crystal	space group	case	theory	remark	result	experiment
Sr3SnSe4	Pmm2	-	r2SCAN+rVV10 and r2SCAN	-	frequency of the most intense Raman mode 64 cm^-1; integrated intensity of the strongest Raman line as a percentage of the total 51; scattering efficiency per unit path length and solid angle of the strongest Raman peak 49000 ×10⁻⁹ per cm per sr; total Raman scattering efficiency 96000 ×10⁻⁹ per cm per sr; average ion-clamped dielectric constant 7.51	-
CsInBr3	Imm2	-3% equibiaxial strain in (001)	r2SCANh	-	calculated minimum direct band gap 3.656 eV	-
BaHgSnS4	Ama2	-	r2SCAN + SOC	-	spin splitting of the valence band 0.00 meV; conduction band spin-splitting energy 0.00 meV	-
PrZn3	Pnma	-	r2SCAN	-	reflection dip wavelength λ_dip 500 nm; reflectance at the dip 53 %	-
ZrCoPt2	P4/mmm	-	r2SCAN	-	shear modulus G 108 GPa; Young's modulus of elasticity 276 GPa; Poisson's ratio σ 0.28; crystallographic density Dx 14.6 g/cc; bulk modulus B 207 GPa; universal anisotropy index A^U 0.29	-
HgBeTe2	I-42d	-	HSE06+D3	-	V/N 26.5 Å³ per atom	-
V6SnSb	Pm-3	-	r2SCAN	-	V-site Vzz -1.59 ×10²¹ V/m²; asymmetry parameter η of the V EFG tensor 0.58; magnitude of the V quadrupole coupling constant 2.00 MHz; highest V NQR frequency 0.415 MHz; Sn-site Vzz 0.00 ×10²¹ V/m²; Sb-site Vzz 0.00 ×10²¹ V/m²	-
Mn2SnS4	Pnma	-	Boltzmann equation in r2SCAN	-	relative coherence contribution to the lattice thermal conductivity at 300 K (BTE, r2SCAN) 21.76 %; mean phonon Γ/ω at 300 K (r2SCAN BTE) 4.76 %	-
K2V3MoF12	R-3m	-	r2SCAN+U	-	on-site magnetic moment m_V 2.03 μ_B; on-site magnetic moment m_Mo 1.76 μ_B	-
mitrofanovite Pt3Te4	-	600 K	r2SCAN+rVV10	-	frequency at which the normalised accumulated lattice thermal conductivity reaches 50% 49 cm^-1; frequency at which the normalised accumulated lattice thermal conductivity reaches 90% 87 cm^-1	-
CaY2RhO6	P21/c	-	r2SCAN	-	V/N 12.5 Å³ per atom	-
K4La3PuTe8	R-3m	-	r2SCAN+rVV10	-	V/N 37.9 Å³ per atom	-
CrV2Te2Se4	Pc	-	r2SCAN+rVV10	-	fractional change in magnetic moment per fractional change in volume 0.59	-
β-Ba2TiO4	-	-	vdW-DF2	-	lattice parameter a 6.308 Å; b-axis lattice constant 7.839 Å; c-axis lattice parameter 12.146 Å; beta 117.57 degrees	-
YAlTeO6	P-31c	point defect V_{Y}, at the allowed chemical potentials that minimize its formation energy	r2SCAN with HSE06 band edges	-	defect formation energy E^f for a mid-gap Fermi level 5.22 eV	-
L21 YCu2In	-	-	r2SCAN	-	density of states within about 0.2 eV of the Fermi energy 0.326 states/eV per atom; mean Fermi velocity ⟨vF⟩ 6.959 10⁵ m/s	-
SrZnPdF6	P312	300 K	r2SCAN	-	wavenumber below which modes carry 50% of the heat in a polycrystal with 100 nm grains 54 cm^-1; wavenumber below which modes carry 90% of the heat in a polycrystal with 100 nm grains 130 cm^-1	-
AgZn2InSe4	I-42m	-	phonons at Γ and the response to a field (r2SCAN)	-	static dielectric constant εs (AMSET input) 10.4; effective phonon energy for polar optical scattering 27 meV	-
CsBaSbF6	P3	-	r2SCAN	-	convex hull distance ΔE_hull 46 meV atom⁻¹; cohesive energy (E_coh) 4.36 eV per atom; crystallographic density Dx 5.16 g/cc; ΔHf (incl. SOC) -3.180 eV per atom	-
CuAlTe2	I-42d	-	HSE06	-	calculated band gap 2.26 eV	band gap = 2.06 eV
BaNi2Si2	Cmcm	-	r2SCAN	-	superconducting Tc for a Coulomb pseudopotential of 0.10 0.00 K; superconducting Tc for a Coulomb pseudopotential of 0.16 0.00 K	-
Ca3Al2Sb4	C2/c	(10-1) slab	r2SCAN	-	VBM depth below vacuum 4.21 eV	-
melt-quenched amorphous SrTiO3	-	point defect Cl_{i}, site-to-site average	HSE06	this method missed its lab check; a learned potential made the glass; only 2 of 6 sites gave a value	vertical transition level (0 → +1) relative to the valence band maximum -0.35 eV; vertical charge transition level below the CBM, charge 0 to +1 5.17 eV	-
MnTaS4	Pmn21	-	r2SCAN+rVV10	-	fractional change in magnetic moment per fractional change in volume 0.41; bulk modulus B 33.3 GPa	-